| compound | symmetry | theory | remark | total spin moment [μB/formula unit] |
|---|---|---|---|---|
| orthorhombic AgLiF4 | No. 36 | r2SCAN+rVV10 | - | 0.00 |
| hexagonal Mn3SrSb2O9 | No. 193 | r2SCAN+U | - | 0.00 |
| tetragonal BiBaCs | No. 129 | r²SCAN | - | 0.00 |
| U2O2Te | I4/mmm | PBEsol+U | - | 5.95 |
| Cu2VO3(AsO4) | Cm | r2SCAN+U | - | 0.00 |
| monoclinic FeMg2NdO6 | No. 7 | r2SCAN+U | 4f moments left out | 0.00 |
| tetragonal vanadium(IV) oxide | No. 102 | PBEsol+U | not the ground state; doubtful: the cell isn't fully relaxed | 0.00 |
| tetragonal V2BiYO8 | No. 119 | r²SCAN | - | 0.00 |
| orthorhombic Ru3Pt2ZnO12 | No. 65 | r²SCAN | - | 2.00 |
| Co2Cu7 | P-31m | r2SCAN+rVV10 | another spin order may be lower | 3.31 |
| L12 FeNi3 | - | LDA | - | 4.64 |
| Pt2Ag3Au4 | C2/m | r2SCAN+rVV10 | - | 0.00 |
| ScGaAl2O6 | P21/m | r²SCAN | - | 0.00 |
| trigonal In5Se5Br3 | No. 156 | r2SCAN+rVV10 | - | 0.00 |
| monoclinic PtCo3Fe | No. 11 | HSE | - | 9.59 |
| trigonal Pb3Tl2Se4 | No. 164 | r²SCAN | - | 0.00 |